First-principles data

r2SCAN run on MnCo2As (Fm-3m) finished: volume of the unit cell (16 atoms) = 188.5 Å³
HSE06 run on ZrRuSi (Ima2) finished: volume of the unit cell = 562.7 Å³, number of formula units Z = 12, volume per atom = 15.63 Å³
optB86b-vdW run on Mo2RhAl5 (P4/mmm) finished: volume of the unit cell = 119.4 Å³, number of atoms in the cell = 8
r2SCAN run on Ba2PtO3 (Immm) finished: volume of the unit cell (Z = 2) = 211.7 Å³
PBEsol run on Rh4NiPtAl6 (P4/mmm) finished: volume of the unit cell = 157.5 Å³, number of formula units Z = 1
PBEsol run on TiTaC2 (P4/mmm) finished: volume of the unit cell (4 atoms) = 41.84 Å³
r2SCAN+D3(BJ)-ATM+SOC run on Ti3HfC3N (Amm2) finished: volume of the unit cell (Z = 2) = 168.0 Å³, volume per atom = 10.50 Å³
MACE-MPA-0 (machine-learned potential) run on Ba2NbRuO6 (Fm-3m) finished: volume of the unit cell (40 atoms) = 554.0 Å³
PBE run on Dy3Co6Si2 (Im-3m) finished: volume of the unit cell (44 atoms) = 661.3 Å³
PBEsol run on Ca2YZn3 (P4/mmm) finished: volume of the unit cell (6 atoms) = 137.6 Å³
LDA run on ZnCdV2O7 (C2) finished: volume of the unit cell (Z = 2) = 275.5 Å³
HSE06 run on TiPtCoAl (F-43m) (remark: not the ground state) finished: volume of the unit cell = 224.1 Å³, number of formula units Z = 4
SCAN run on BaCaZr2O6 (P4/mmm) finished: volume of the unit cell = 143.4 Å³, number of atoms in the cell = 10
MACE-MPA-0 (machine-learned potential) run on rutile NbO2 (P42/mnm) finished: volume of the unit cell (Z = 2) = 73.36 Å³
optB88-vdW run on lithium zinc bromide (I-4) finished: volume of the unit cell = 373.4 Å³, number of formula units Z = 2, volume per atom = 26.67 Å³
r2SCAN run on ZrPdGa2 (P4/mmm) finished: volume of the unit cell = 66.92 Å³, number of atoms in the cell = 4
PBEsol run on BaMn2BiAs (I4mm) (remark: not the ground state) finished: volume of the unit cell = 221.6 Å³, number of formula units Z = 2
PBEsol run on NbMoPt6Zn4 (I4/mmm) finished: volume of the unit cell (24 atoms) = 346.9 Å³
r2SCAN+rVV10 run on CrNbF6 (R-3) finished: volume of the unit cell (hexagonal axes) = 303.6 Å³, number of formula units Z = 3, volume per atom = 12.65 Å³
PET-OMat-S (machine-learned potential) run on Au7Ag3Sn2Bi3 (P3m1) finished: volume of the unit cell (15 atoms) = 354.8 Å³, volume per atom = 23.65 Å³
r2SCAN+SOC run on AgGaSTe (I212121) finished: volume of the unit cell (16 atoms) = 411.5 Å³
SevenNet-0 (machine-learned potential) run on CaAg2Ga2 (P4/nmm) finished: volume of the unit cell (10 atoms) = 212.8 Å³
r2SCAN run on MgNi6Ge6 (P6/mmm) finished: volume of the unit cell = 171.6 Å³, number of atoms in the cell = 13
GFN1-xTB (tight binding) run on SiSn (Pm-3m) finished: volume of the unit cell = 34.39 Å³, number of atoms in the cell = 2
r2SCAN run on ZnBe4O5 (P21) finished: volume of the unit cell (Z = 2) = 153.4 Å³
LDA run on Y3Al5N8 (Cmm2) finished: volume of the unit cell (Z = 2) = 336.5 Å³, volume per atom = 10.52 Å³
r2SCAN0+SOC run on In4Al3As2Sb5 (R3m) finished: volume of the unit cell (hexagonal axes) = 1264 Å³, number of atoms in the cell = 42, volume per atom = 30.09 Å³
PET-MAD-S 1.6 (machine-learned potential) run on Pb7SnS4Se4 (Cmmm) finished: volume of the unit cell (Z = 2) = 894.0 Å³
r2SCAN run on Ca2LuAsO6 (R-3) finished: volume of the unit cell (hexagonal axes) = 357.0 Å³, number of atoms in the cell = 30, volume per atom = 11.90 Å³
PBE run on TiVSi4 (Amm2) finished: volume of the unit cell = 164.6 Å³, number of formula units Z = 2
r2SCAN+rVV10 run on La2YMgO5Cl (P21/c) finished: volume of the unit cell (Z = 4) = 603.2 Å³
PET-OMAD-S (machine-learned potential) run on KCu4In6 (P-6m2) finished: volume of the unit cell (11 atoms) = 222.5 Å³